formula; space group; case; method; remark; result
Ag3 Zn13; Amm2, No. 38; -; r²SCAN; -; "nearest-neighbour Zn–Zn distance 2.67 angstrom; distance between the nearest silver and zinc atoms 2.72 angstrom"
Al2 Ca1 Ni1; Cmcm, No. 63; -; r²SCAN; -; "G 46.7 GPa; E-modulus 113 GPa; lateral contraction ratio ν 0.21; crystal density 3.40 g/cc; bulk modulus (K) 60.1 GPa; universal elastic anisotropy index 0.64"
orthorhombic AgInS₂; -; In on the S site (InS), site 4a: 0.09 0.13 0.38; r2SCAN with HSE06 band edges; further charges may be stable; "trap level Et − Ev (3+/1+) 0.50 eV; trap depth Ec − Et (3+/1+) 1.10 eV; trap level Et − Ev (1+/0) 1.43 eV; trap depth Ec − Et (1+/0) 0.18 eV"
Si2 Sn1 Y2; P4/mbm, No. 127; -; r²SCAN; -; "reflectance (λ = 450 nm) 49 %; reflectance (λ = 550 nm) 54 %; reflectance (λ = 633 nm) 59 %; reflectance (λ = 650 nm) 59 %"
H7 La1 Mg2; P4₁2₁2, No. 92; -; r²SCAN; -; formation energy -0.43 eV atom⁻¹
phenakite-type BeP₂N₄; -; -; r²SCAN; -; "rms atomic displacement of beryllium per Cartesian direction at 298 K 0.066 angstrom; rms atomic displacement of phosphorus per Cartesian direction at 298 K 0.047 angstrom; rms atomic displacement of nitrogen per Cartesian direction at 298 K 0.059 angstrom"
Rb4P2Se9; C2/c; -; derived from AMSET without the carriers' screening of phonons (r2SCAN's bands fitted to HSE06's, with spin-orbit coupling), and from the phonons' Boltzmann equation (r2SCAN+rVV10); -; p-type zT_max at 600 K with κ_lat extrapolated from 300 K 0.071
Cr3 Mn4 Se8; R3̄m, No. 166; -; r²SCAN; -; μ_Cr 3.22 Bohr magnetons
C₁₂H₁₀CdN₂O₄; I4₁22, No. 98; -; r2SCAN+rVV10; -; "Vzz(O) -11.3 ×10²¹ V/m²; η of the EFG at O 0.58; absolute value of eQV_zz/h at the oxygen nucleus 6.98 MHz; highest O NQR frequency 1.98 MHz"
a-In₀.₃₈Sn₀.₃₅Zn₀.₂₇O₁.₅₄; -; -; r2SCAN+rVV10; a learned potential made the glass; "electronic dielectric constant 4.42; static dielectric constant 15.4"
B2 H6 Mg1; P1, No. 1; -; r²SCAN; -; "electron effective mass mn* (density of states) 3.5 m_0; Nc at 300 K 1.6e+20 per cm³; spacing of the two lowest CBs 0.21 eV; hole density-of-states effective mass 17 m_0; effective DOS Nv (T = 300 K) 1.8e+21 per cm³; energy spacing of the two uppermost valence bands 0.03 eV"
Ca2LaGaN; P4/mmm; -; r2SCAN+SOC; -; electronic DOS in a window of about ±0.2 eV centered on the Fermi energy 0.971 states/eV per atom
Ag2 Ga1 La8; C2/m, No. 12; -; r²SCAN; -; DOS(EF) 0.90 per eV per atom
Al10 B12 Ba8 O41; P1̄, No. 2; B monovacancy (VB), atomic position 2i: 0.07, 0.43, 0.33; r2SCAN with HSE06 band edges; further charges may be stable; "trap level Et − Ev (1+/1-) 2.52 eV; trap depth Ec − Et (1+/1-) 3.72 eV; trap level Et − Ev (1-/2-) 3.20 eV; trap depth Ec − Et (1-/2-) 3.04 eV; trap level Et − Ev (2-/3-) 3.84 eV; trap depth Ec − Et (2-/3-) 2.41 eV"
B1 Co2 Ga2 La1; P4/mmm, No. 123; -; HSE06; -; frequency of the lowest Γ-point optical mode (negative values denote imaginary frequencies) 112.2 1/cm
B2 Eu2 Ge1 O8; Pbcn, No. 60; -; r²SCAN; -; "energy above the convex hull 9 meV per atom; cohesive energy of the solid 6.07 eV atom⁻¹; crystal density 6.16 g/cc"